r2SCAN with spin–orbit coupling predicts that KAuSe5 in Ibam, #72 has a VB spin splitting of 0.00 meV, a valence-band spin-splitting coefficient α of 0.00 eV Å, an energy separation of the spin-split conduction bands of 0.00 meV and a spin-splitting strength α in the conduction band of 0.00 eV Å.

r²SCAN predicts that La4Mg3Ir2 in P2/m, #10 has a cell volume per atom of 28.1 Å³ per atom.